Task: estimate the BLYP+D3 result for CdIn<sub>2</sub>GeN<sub>4</sub> in I-42m, #121.
Answer: conventional cell volume (Z = 2) 245.1 Å³